Computed values

Calculations on monoclinic K1 Po8 Sc5 [C2/m, #12] with r2SCAN+rVV10 yield an energy above hull of 2 meV/atom, a cohesive energy of 4.11 eV/atom, a density of 6.87 g/cm³ and a formation energy with spin-orbit coupling of -1.031 eV/atom.